Calculated properties

Crystal & Symmetry & Functional & Remark & Result \\
\hline
tetragonal CoGa₂Se₄ & I4̄ & r2SCAN meta-GGA & - & unit cell volume 334.6 Å³; number of formula units Z 2 \\
molysite (Cl₃Fe) & R3̄ & rVV10 & not the ground state & unit cell volume (hexagonal axes, Z = 6) 556.8 Å³ \\
Heusler AlCu₂Ti & - & GGA-PBEsol & - & unit cell volume 211.4 Å³; number of atoms in the cell 16 \\
W3MoS8 & Pmm2 & CHGNet 0.3.0+D3(BJ) (machine-learned potential) & - & unit cell volume 212.1 Å³; number of atoms in the cell 12 \\
hexagonal Br₂MoN₂Nb & P6̄m2 & PBE+D3(BJ) & - & unit cell volume 91.00 Å³; number of atoms in the cell 6 \\
orthorhombic Cu₄Ni₃Ru & Cmm2 & HISS & doubtful & unit cell volume (Z = 2) 198.5 Å³ \\
rhombohedral CrLaO₃ & R3̄ & GGA-PBE & - & unit cell volume (hexagonal axes) 402.6 Å³; number of formula units Z 6 \\
Zr3IrAu2Zn3 & P-62m & GGA-PBEsol & - & unit cell volume 153.7 Å³; number of atoms in the cell 9; volume per atom 17.08 Å³ \\
rhombohedral Lu₄O₉Sr₃ & R3 & r2SCAN meta-GGA & - & unit cell volume (hexagonal axes) 735.4 Å³; number of formula units Z 3 \\
cubic O₃RaSc & Pm3̄m & r2SCAN meta-GGA & - & unit cell volume 75.40 Å³; number of formula units Z 1; volume per atom 15.08 Å³ \\
trigonal La₂Rh & P3̄m1 & rev-vdW-DF2 & - & unit cell volume (3 atoms) 97.30 Å³; volume per atom 32.43 Å³ \\
Li4PbPtO6 & C2 & r2SCAN meta-GGA & - & unit cell volume 245.0 Å³; number of formula units Z 2 \\
tetragonal Al₂CuRe & P4/mmm & r2SCAN meta-GGA & - & unit cell volume 53.76 Å³; number of formula units Z 1 \\
Ba2NbO4 & I4/mmm & GGA-PBEsol & - & unit cell volume (14 atoms) 219.7 Å³ \\
trigonal Ga₃In₃Sb₈Y₂ & P3m1 & GGA-PBEsol & - & unit cell volume 537.8 Å³; number of formula units Z 1; volume per atom 33.61 Å³ \\
Y4As3Bi & Cmmm & PET-OMat-S (machine-learned potential) & - & unit cell volume (Z = 2) 423.1 Å³ \\
NbSe2S & P21/m & r2SCAN+rVV10 & - & unit cell volume (8 atoms) 162.9 Å³ \\
trigonal Cl₂Sc & P3̄m1 & r2SCAN+rVV10 & - & unit cell volume 66.12 Å³; number of formula units Z 1 \\
cubic AlCo & P2₁3 & r2SCAN meta-GGA & - & unit cell volume 94.08 Å³; number of atoms in the cell 8; volume per atom 11.76 Å³ \\
tetragonal HgI₄Zn & P4̄m2 & r2SCAN+rVV10 & - & unit cell volume 227.5 Å³; number of formula units Z 1 \\
cubic Fe₄GaIn₃Mn₈ & Pm3̄m & MACE-MPA-0 (machine-learned potential) & - & unit cell volume 227.1 Å³; number of atoms in the cell 16; volume per atom 14.19 Å³ \\
triclinic Ag₃As₈AuIn₄ & P1̄ & PET-MAD-S 1.6 (machine-learned potential) & doubtful: it relaxed to a cell whose proportions differ from the given one's by over 8% & unit cell volume (Z = 1) 365.8 Å³ \\
ThS2 & P-3m1 & HSE06+D3 & - & unit cell volume (Z = 1) 84.27 Å³ \\
CsBa2Ta3O10 & P4/mmm & r2SCAN meta-GGA & - & unit cell volume 249.8 Å³; number of formula units Z 1 \\